Calculated properties

* La2MgO6Zr (R-3, rhombohedral), lattice parameters set to MgLa2TiO6 values: B3LYP calculated band gap 6.52 eV
* α-ZnP2 (P43212), C on P's site, site 8b at 0.01 0.02 0.37, in the growth that favours it most: r²SCAN with HSE06 band edges formation energy with Fermi level at valence band top (charge +1) 2.88 eV, formation energy with Fermi level at valence band top (charge 0) 2.52 eV, formation energy with Fermi level at valence band top (charge -1) 3.06 eV